HSE06 with spin–orbit coupling gives holes in Sr2OTe (P4/nmm) a Seebeck coefficient at 900 K (doping 1e+18 per cm³) of 680 μV/K, a Seebeck coefficient at 900 K (doping 1e+19 per cm³) of 482 μV/K, a Seebeck coefficient at 900 K (doping 1e+20 per cm³) of 286 μV/K and a Seebeck coefficient at 900 K (doping 1e+21 per cm³) of 120 μV/K.
HSE06 with spin–orbit coupling predicts that negative charge carriers (e⁻) in MgGa2SnN4 (I-42m, no. 121) has a Seebeck coefficient at 900 K (doping 1e+18 per cm³) of -423 μV/K, a Seebeck coefficient at 900 K (doping 1e+19 per cm³) of -232 μV/K and a Seebeck coefficient at 900 K (doping 1e+20 per cm³) of -84 μV/K.
HSE06 with spin–orbit coupling gives p-type carriers in Ag2GeTeS2 (Imm2, no. 44) a Seebeck coefficient at 900 K (doping 1e+18 per cm³) of 568 μV/K, a Seebeck coefficient at 900 K (doping 1e+19 per cm³) of 410 μV/K, a Seebeck coefficient at 900 K (doping 1e+20 per cm³) of 226 μV/K and a Seebeck coefficient at 900 K (doping 1e+21 per cm³) of 100 μV/K.
r²SCAN with spin–orbit coupling gives negative charge carriers (e⁻) in HfZr2Pt4Sb4 (I-42m, no. 121) (remark: The undoped crystal's own electrons and holes change the coefficient by 10 μV/K or more up to 10¹⁸ per cm³ at 900 K, and the second set's often at heavier doping and lower temperature too. Those values hang on the gap, and on giving electrons and holes the same relaxation time. HSE06 gives these bands a gap of 1.15 eV) a Seebeck coefficient at 900 K (doping 1e+18 per cm³) of -522 μV/K, a Seebeck coefficient at 900 K (doping 1e+19 per cm³) of -413 μV/K, a Seebeck coefficient at 900 K (doping 1e+20 per cm³) of -244 μV/K and a Seebeck coefficient at 900 K (doping 1e+21 per cm³) of -132 μV/K.
r²SCAN with spin–orbit coupling predicts that p-type carriers in zirconium nickel tin half-Heusler (remark: The undoped crystal's own electrons and holes change the coefficient by 10 μV/K or more up to 10¹⁸ per cm³ at 600 K and up to 10²⁰ at 900 K, and the second set's often at heavier doping and lower temperature too. Those values, of which some even have their sign reversed, hang on the gap, and on giving electrons and holes the same relaxation time. HSE06 gives these bands a gap of 0.58 eV) has a Seebeck coefficient at 900 K (doping 1e+18 per cm³) of -89 μV/K, a Seebeck coefficient at 900 K (doping 1e+19 per cm³) of 130 μV/K, a Seebeck coefficient at 900 K (doping 1e+20 per cm³) of 352 μV/K and a Seebeck coefficient at 900 K (doping 1e+21 per cm³) of 179 μV/K.
HSE06 with spin–orbit coupling predicts that p-type carriers in ThSiS (I4/mmm, no. 139) has a Seebeck coefficient at 900 K (doping 1e+18 per cm³) of 55 μV/K, a Seebeck coefficient at 900 K (doping 1e+19 per cm³) of 56 μV/K and a Seebeck coefficient at 900 K (doping 1e+20 per cm³) of 59 μV/K.
HSE06 with spin–orbit coupling gives p-type carriers in magnesium alanate (MgAl2H8) (P-3m1, no. 164) a Seebeck coefficient at 900 K (doping 1e+18 per cm³) of 825 μV/K, a Seebeck coefficient at 900 K (doping 1e+19 per cm³) of 626 μV/K, a Seebeck coefficient at 900 K (doping 1e+20 per cm³) of 428 μV/K and a Seebeck coefficient at 900 K (doping 1e+21 per cm³) of 233 μV/K.
r²SCAN with spin–orbit coupling gives negative charge carriers (e⁻) in bismuth sulfide (Bi2S3) (C2/m, no. 12) (remark: The undoped crystal's own electrons and holes change the coefficient by 10 μV/K or more up to 10¹⁸ per cm³ at 600 K and up to 10¹⁹ at 900 K, and the second set's often at heavier doping and lower temperature too. Those values hang on the gap, and on giving electrons and holes the same relaxation time. r2SCAN usually makes a gap too narrow. HSE06 gives these bands a gap of 0.62 eV) a Seebeck coefficient at 900 K (doping 1e+18 per cm³) of -168 μV/K, a Seebeck coefficient at 900 K (doping 1e+19 per cm³) of -237 μV/K and a Seebeck coefficient at 900 K (doping 1e+20 per cm³) of -145 μV/K.
HSE06 with spin–orbit coupling gives p-type carriers in Ca2Zn2As3 (C2/m, no. 12) a Seebeck coefficient at 900 K (doping 1e+18 per cm³) of 348 μV/K, a Seebeck coefficient at 900 K (doping 1e+19 per cm³) of 391 μV/K, a Seebeck coefficient at 900 K (doping 1e+20 per cm³) of 200 μV/K and a Seebeck coefficient at 900 K (doping 1e+21 per cm³) of 47 μV/K.
r²SCAN with spin–orbit coupling gives holes in Zr3O3N2 (Cm) a Seebeck coefficient at 900 K (doping 1e+18 per cm³) of 763 μV/K, a Seebeck coefficient at 900 K (doping 1e+19 per cm³) of 565 μV/K, a Seebeck coefficient at 900 K (doping 1e+20 per cm³) of 366 μV/K and a Seebeck coefficient at 900 K (doping 1e+21 per cm³) of 165 μV/K.
r²SCAN with spin–orbit coupling predicts that p-type carriers in PtAlTaO6 (P4_2nm, no. 102) has a Seebeck coefficient at 900 K (doping 1e+18 per cm³) of 816 μV/K, a Seebeck coefficient at 900 K (doping 1e+19 per cm³) of 628 μV/K, a Seebeck coefficient at 900 K (doping 1e+20 per cm³) of 429 μV/K and a Seebeck coefficient at 900 K (doping 1e+21 per cm³) of 229 μV/K.
r²SCAN with spin–orbit coupling predicts that negative charge carriers (e⁻) in ErCuPb (P6_3mc, no. 186) (remark: The undoped crystal's own electrons and holes change the coefficient by 10 μV/K or more up to 10²¹ per cm³ at 300 K, up to 10²¹ at 600 K and up to 10²¹ at 900 K, and the second set's often at heavier doping and lower temperature too. Those values hang on the overlap, and on giving electrons and holes the same relaxation time. r2SCAN can close a real gap. In the DFT code and without spin-orbit coupling, HSE06 gives these bands no gap) has a Seebeck coefficient at 900 K (doping 1e+18 per cm³) of -34 μV/K, a Seebeck coefficient at 900 K (doping 1e+19 per cm³) of -34 μV/K, a Seebeck coefficient at 900 K (doping 1e+20 per cm³) of -35 μV/K and a Seebeck coefficient at 900 K (doping 1e+21 per cm³) of -39 μV/K.
r²SCAN with spin–orbit coupling predicts that p-type carriers in Hg4BeSe5 (I-4, no. 82) (remark: The undoped crystal's own electrons and holes change the coefficient by 10 μV/K or more up to 10¹⁹ per cm³ at 300 K, up to 10¹⁹ at 600 K and up to 10²⁰ at 900 K, and the second set's often at heavier doping and lower temperature too. Those values, of which some even have their sign reversed, hang on the gap, and on giving electrons and holes the same relaxation time. r2SCAN usually makes a gap too narrow. HSE06 gives these bands a gap of 0.50 eV) has a Seebeck coefficient at 900 K (doping 1e+18 per cm³) of -76 μV/K, a Seebeck coefficient at 900 K (doping 1e+19 per cm³) of 3 μV/K, a Seebeck coefficient at 900 K (doping 1e+20 per cm³) of 248 μV/K and a Seebeck coefficient at 900 K (doping 1e+21 per cm³) of 126 μV/K.
HSE06 with spin–orbit coupling predicts that negative charge carriers (e⁻) in Bi2Ge2S5 (P-3m1, no. 164) has a Seebeck coefficient at 900 K (doping 1e+19 per cm³) of -299 μV/K and a Seebeck coefficient at 900 K (doping 1e+20 per cm³) of -183 μV/K.
HSE06 with spin–orbit coupling predicts that negative charge carriers (e⁻) in Sr4Mg3F14 (P-62m, no. 189) has a Seebeck coefficient at 900 K (doping 1e+18 per cm³) of -554 μV/K, a Seebeck coefficient at 900 K (doping 1e+19 per cm³) of -357 μV/K and a Seebeck coefficient at 900 K (doping 1e+20 per cm³) of -172 μV/K.
r²SCAN with spin–orbit coupling predicts that p-type carriers in Ca2PtSnO6 (P2_1/c, no. 14) has a Seebeck coefficient at 900 K (doping 1e+18 per cm³) of 736 μV/K, a Seebeck coefficient at 900 K (doping 1e+19 per cm³) of 542 μV/K, a Seebeck coefficient at 900 K (doping 1e+20 per cm³) of 345 μV/K and a Seebeck coefficient at 900 K (doping 1e+21 per cm³) of 157 μV/K.
r²SCAN with spin–orbit coupling gives holes in Ca2SnO4 (Cmce) a Seebeck coefficient at 900 K (doping 1e+18 per cm³) of 896 μV/K, a Seebeck coefficient at 900 K (doping 1e+19 per cm³) of 698 μV/K, a Seebeck coefficient at 900 K (doping 1e+20 per cm³) of 499 μV/K and a Seebeck coefficient at 900 K (doping 1e+21 per cm³) of 302 μV/K.
r²SCAN with spin–orbit coupling predicts that p-type carriers in Cs2Hg3S4 (Ibam, no. 72) (remark: The holes are so heavy that they may hop rather than move in bands, which the calculation assumes) has a Seebeck coefficient at 900 K (doping 1e+18 per cm³) of 852 μV/K, a Seebeck coefficient at 900 K (doping 1e+19 per cm³) of 654 μV/K, a Seebeck coefficient at 900 K (doping 1e+20 per cm³) of 456 μV/K and a Seebeck coefficient at 900 K (doping 1e+21 per cm³) of 260 μV/K.
r²SCAN with spin–orbit coupling predicts that p-type carriers in CaSn4Se5 (Immm, no. 71) (remark: The undoped crystal's own electrons and holes change the coefficient by 10 μV/K or more up to 10¹⁸ per cm³ at 300 K, up to 10¹⁹ at 600 K and up to 10¹⁹ at 900 K, and the second set's often at heavier doping and lower temperature too. Those values hang on the gap, and on giving electrons and holes the same relaxation time. r2SCAN usually makes a gap too narrow. HSE06 gives these bands a gap of 0.23 eV) has a Seebeck coefficient at 900 K (doping 1e+18 per cm³) of 51 μV/K, a Seebeck coefficient at 900 K (doping 1e+19 per cm³) of 109 μV/K and a Seebeck coefficient at 900 K (doping 1e+20 per cm³) of 154 μV/K.
HSE06 with spin–orbit coupling predicts that negative charge carriers (e⁻) in potassium tetrabromoplatinate(II) (K2PtBr4) (P4/mmm, no. 123) has a Seebeck coefficient at 900 K (doping 1e+18 per cm³) of -648 μV/K, a Seebeck coefficient at 900 K (doping 1e+19 per cm³) of -450 μV/K, a Seebeck coefficient at 900 K (doping 1e+20 per cm³) of -257 μV/K and a Seebeck coefficient at 900 K (doping 1e+21 per cm³) of -88 μV/K.
HSE06 with spin–orbit coupling predicts that p-type carriers in rubidium trisulfide (Rb2S3) (Cmc2_1, no. 36) has a Seebeck coefficient at 900 K (doping 1e+18 per cm³) of 780 μV/K, a Seebeck coefficient at 900 K (doping 1e+19 per cm³) of 581 μV/K, a Seebeck coefficient at 900 K (doping 1e+20 per cm³) of 382 μV/K and a Seebeck coefficient at 900 K (doping 1e+21 per cm³) of 182 μV/K.
HSE06 with spin–orbit coupling gives electrons in MgGa4O7 (C2/c) a Seebeck coefficient at 900 K (doping 1e+18 per cm³) of -498 μV/K, a Seebeck coefficient at 900 K (doping 1e+19 per cm³) of -302 μV/K and a Seebeck coefficient at 900 K (doping 1e+20 per cm³) of -128 μV/K.
r²SCAN with spin–orbit coupling predicts that negative charge carriers (e⁻) in In2AsP (I-42d, no. 122) (remark: The undoped crystal's own electrons and holes change the coefficient by 10 μV/K or more up to 10¹⁸ per cm³ at 900 K, and the second set's often at heavier doping and lower temperature too. Those values hang on the gap, and on giving electrons and holes the same relaxation time. r2SCAN usually makes a gap too narrow. HSE06 gives these bands a gap of 0.88 eV) has a Seebeck coefficient at 900 K (doping 1e+18 per cm³) of -246 μV/K and a Seebeck coefficient at 900 K (doping 1e+19 per cm³) of -120 μV/K.
r²SCAN with spin–orbit coupling predicts that holes in GeF3 (Fm-3m) has a Seebeck coefficient at 900 K (doping 1e+18 per cm³) of 791 μV/K, a Seebeck coefficient at 900 K (doping 1e+19 per cm³) of 592 μV/K, a Seebeck coefficient at 900 K (doping 1e+20 per cm³) of 394 μV/K and a Seebeck coefficient at 900 K (doping 1e+21 per cm³) of 192 μV/K.